First-principles data

formula; symmetry; case; theory; result
Ba6Mg7 intermetallic; R-3m, #166; -; r²SCAN; net moment 0.00 μB/atom
Rh2PdCu9 intermetallic; P4/mmm, #123; -; r²SCAN; states at the Fermi level 0.73 per eV per atom
Ti3VIn2 intermetallic; P4/mmm, #123; external pressure of 10 GPa; HSE06; computed band gap 0.00 eV
Mn2VSbO6; P21/c; (10-1) surface, ending in half a plane of O over half a plane of O and O; r2SCAN+U; "moment within spheres of topmost atoms (Mn) 3.88 μB; moment within spheres of topmost atoms (V) 0.14 μB"